Computed values

When the Vac$_\text{O}$-F$_\text{O}$ complex in tetragonal zirconium(IV) silicate (space group I4$_{1}$/amd, No. 141) is calculated with HSE06, the metastable transition level above valence band (+3/+2) is 4.28 eV, the metastable transition level below conduction band (+3/+2) is 2.18 eV, the metastable transition level above valence band (+2/+1) is 2.36 eV, the metastable transition level below conduction band (+2/+1) is 4.10 eV, the metastable transition level above valence band (+1/0) is 5.52 eV and the metastable transition level below conduction band (+1/0) is 0.94 eV. We ran PBE0 on a vacancy of O next to interstitial H in alpha-Al2O3 (space group R-3c) and found that its metastable transition level above valence band (-1/-2) is 8.19 eV and its metastable transition level above valence band (-2/-3) is 8.19 eV. When P on N's site next to a vacancy of N in wurtzite GaN (space group P63mc) is calculated with r²SCAN, the metastable transition level above valence band (+3/+2) is -0.12 eV and the metastable transition level above valence band (+2/+1) is -0.14 eV. We ran HSE06 on C on O's site next to Ge on Zr's site in monoclinic ZrO2 (space group P21/c) and found that its metastable transition level above valence band (+2/+1) is 3.66 eV, its metastable transition level below conduction band (+2/+1) is 1.54 eV, its metastable transition level above valence band (+1/0) is 3.24 eV, its metastable transition level below conduction band (+1/0) is 1.97 eV, its metastable transition level above valence band (0/-1) is 3.37 eV and its metastable transition level below conduction band (0/-1) is 1.84 eV. When the Vac$_\text{In}$-Al$_\text{Ga}$ complex in monoclinic indium gallium zinc oxide (space group P2/m, No. 10) (ordered arrangement of the alloy atoms) is calculated with HSE06 (remark: Al_Ga–v_In(-2) can rearrange into a lower defect; Al_Ga–v_In can rearrange into a lower defect), the metastable transition level above valence band (-1/-2) is 1.26 eV and the metastable transition level below conduction band (-1/-2) is 1.72 eV. When the Vac$_\text{Te}$-Na$_\text{Cd}$ complex in zinc-blende cadmium(II) telluride is calculated with HSE06, the metastable transition level above valence band (0/-1) is 0.84 eV and the metastable transition level below conduction band (0/-1) is 0.67 eV. We ran r²SCAN on the N$_\text{i}$-F$_\text{O}$ complex in monoclinic hafnium(IV) oxide (space group P2$_{1}$/c, No. 14) (remark: F_O–N_i(-2) can rearrange into a lower defect; F_O–N_i can rearrange into a lower defect) and found that its metastable transition level above valence band (-1/-2) is 1.95 eV. We ran HSE06 on the O$_\text{C}$-O$_\text{C}$ complex in 3C-carborundum and found that its metastable transition level above valence band (+4/+3) is 1.17 eV, its metastable transition level below conduction band (+4/+3) is 1.06 eV, its metastable transition level above valence band (+3/+2) is 0.27 eV and its metastable transition level below conduction band (+3/+2) is 1.96 eV. When Cl on O's site next to Na on Cu's site in Cu2O (space group Pn-3m) is calculated with r²SCAN (remark: Cl_O–Na_Cu(-1) has rearranged away from the named sites), the metastable transition level above valence band (0/-1) is 0.39 eV. When P$_\text{Si}$ in hafnon (hafnium(IV) silicate) is calculated with r²SCAN, the metastable transition level above valence band (+1/0) is 5.72 eV, the metastable transition level above valence band (0/-1) is 4.03 eV and the metastable transition level above valence band (-1/-2) is 6.20 eV. We ran r²SCAN on the H$_\text{i}$-N$_\text{O}$ complex in anatase (titanium(IV) oxide) (remark: the host may rearrange around N_O–H_i(+8); N_O–H_i(+8) may not be converged) and found that its metastable transition level above valence band (+8/+7) is 1.01 eV. We ran HSE06 on the H$_\text{i}$-H$_\text{i}$ complex in cubic yttrium sesquioxide and found that its metastable transition level above valence band (-1/-2) is 2.11 eV and its metastable transition level below conduction band (-1/-2) is 3.55 eV.